TlGeI3 in Pnma, orthorhombic | r2SCAN+rVV10 | isochoric heat capacity C_V at T = 50 K: 90.5 J/(mol K) | isochoric heat capacity C_V at T = 100 K: 113.5 J/(mol K) | isochoric heat capacity C_V at T = 200 K: 121.5 J/(mol K) | isochoric heat capacity C_V at T = 298 K: 123.5 J/(mol K) | isochoric heat capacity C_V at T = 600 K: 124.5 J/(mol K) | isochoric heat capacity C_V at T = 1000 K: 124.5 J/(mol K)
lithium barium niobium nitride (Li3Ba2NbN4) in C2/c, monoclinic | DFT-r2SCAN | isochoric heat capacity C_V at T = 50 K: 47 J/(mol K) | isochoric heat capacity C_V at T = 100 K: 96 J/(mol K) | isochoric heat capacity C_V at T = 200 K: 163 J/(mol K) | isochoric heat capacity C_V at T = 298 K: 198 J/(mol K) | isochoric heat capacity C_V at T = 600 K: 233 J/(mol K) | isochoric heat capacity C_V at T = 1000 K: 243 J/(mol K)
radium actinium iridium oxide (Ra2AcIrO6) in R-3, rhombohedral | DFT-r2SCAN | convex hull distance ΔE_hull: 0.0 meV per atom | cohesive energy: 5.49 eV per atom | D(E_F): 0.27 per eV per atom | bare Sommerfeld coefficient: 6.3 mJ/(mol K²) | calculated density: 9.52 g/cm3 | formation energy per atom including spin-orbit coupling: -2.443 eV per atom
iron vanadium selenide (Fe2VSe4) in C2/m, monoclinic | r2SCAN+rVV10 | convex hull distance ΔE_hull: 60 meV per atom | cohesive energy: 4.21 eV per atom | D(E_F): 0.39 per eV per atom | bare Sommerfeld coefficient: 6.37 mJ/(mol K²) | calculated density: 5.93 g/cm3
indium gallium nitride (In3GaN4) in Cm, monoclinic | DFT-r2SCAN | linear CTE α_avg (300 K): 3.742 ppm/K | Grüneisen coefficient at a temperature of 300 K: 0.768 | C_P(T = 300 K): 153.20 J/(mol K) | 298.15 K entropy: 168.96 J/(mol K)
La12MgNi5 in Immm | DFT-r2SCAN | convex hull distance ΔE_hull: 5 meV per atom | cohesive energy: 4.21 eV per atom | D(E_F): 0.91 per eV per atom | bare Sommerfeld coefficient: 38.5 mJ/(mol K²) | calculated density: 6.25 g/cm3
V-Pt compound VPt3 in I4/mmm, tetragonal, on the lattice of VAg3 | PBEsol+DMFT | linear specific heat coefficient γ: 19.940 mJ/(mol K²)
CaB12H12 in C2/c | DFT-r2SCAN | isochoric heat capacity C_V at T = 50 K: 32 J/(mol K) | isochoric heat capacity C_V at T = 100 K: 57 J/(mol K) | isochoric heat capacity C_V at T = 200 K: 125 J/(mol K) | isochoric heat capacity C_V at T = 298 K: 220 J/(mol K) | isochoric heat capacity C_V at T = 600 K: 410 J/(mol K) | isochoric heat capacity C_V at T = 1000 K: 510 J/(mol K)
niobium cadmium chloride (Nb2CdCl6) in C2/m, monoclinic | PBEsol+DMFT | linear specific heat coefficient γ: 15.471 mJ/(mol K²)
Sr2LaMoO6 in P21/c | r2SCAN+U | isochoric heat capacity C_V at T = 50 K: 46 J/(mol K) | isochoric heat capacity C_V at T = 100 K: 107 J/(mol K) | isochoric heat capacity C_V at T = 200 K: 177 J/(mol K) | isochoric heat capacity C_V at T = 298 K: 209 J/(mol K) | isochoric heat capacity C_V at T = 600 K: 237 J/(mol K) | isochoric heat capacity C_V at T = 1000 K: 245 J/(mol K)
Ir-Co-Ni-Ga compound IrCo4NiGa2 in R-3m, rhombohedral | PBEsol+DMFT | linear specific heat coefficient γ: 145.28 mJ/(mol K²)
Ba4Se3S in R-3m, rhombohedral | r2SCAN+rVV10 | isochoric heat capacity C_V at T = 50 K: 100.8 J/(mol K) | isochoric heat capacity C_V at T = 100 K: 162.4 J/(mol K) | isochoric heat capacity C_V at T = 200 K: 188.8 J/(mol K) | isochoric heat capacity C_V at T = 298 K: 194.4 J/(mol K) | isochoric heat capacity C_V at T = 600 K: 198.4 J/(mol K) | isochoric heat capacity C_V at T = 1000 K: 199.2 J/(mol K)
Ba3ZnIn2 in Cmmm | DFT-r2SCAN | convex hull distance ΔE_hull: 59 meV per atom | cohesive energy: 2.46 eV per atom | D(E_F): 0.78 per eV per atom | bare Sommerfeld coefficient: 11.04 mJ/(mol K²) | calculated density: 5.28 g/cm3
Zr2Ti4FeAs2 in Amm2 | PBEsol+DMFT | linear specific heat coefficient γ: 27.927 mJ/(mol K²)
WNb in P21/m | PBEsol+DMFT | linear specific heat coefficient γ: 3.110 mJ/(mol K²)
FeB-type titanium monosilicide (TiSi) in Pnma, orthorhombic | DFT-r2SCAN | isochoric heat capacity C_V at T = 50 K: 3.0 J/(mol K) | isochoric heat capacity C_V at T = 100 K: 15.6 J/(mol K) | isochoric heat capacity C_V at T = 200 K: 34.4 J/(mol K) | isochoric heat capacity C_V at T = 298 K: 41.6 J/(mol K) | isochoric heat capacity C_V at T = 600 K: 47.6 J/(mol K) | isochoric heat capacity C_V at T = 1000 K: 49.0 J/(mol K); vs measured: heat capacity = 45.4 J/(mol K) (298 K)